First-principles data

| Formula | Method | Remark | Form. energy [eV/atom] |
|---|---|---|---|
| melt-quenched amorphous Se0.574As0.2S0.126Ge0.1 | r²SCAN+D3 | a learned potential made the glass | -0.070 |
| a-Si0.68Sc0.14Mg0.1Al0.08OxNy (N/(N+O) = 0.23) | DFT (r2SCAN) | a learned potential made the glass | -2.554 |
| melt-quenched amorphous silicon lanthanum oxynitride (Si0.51La0.49O1.528N0.151) | DFT (r2SCAN) | a learned potential made the glass | -3.178 |
| melt-quenched amorphous Se0.59Ge0.19Sb0.13Si0.09 | r²SCAN+D3 | a learned potential made the glass | -0.232 |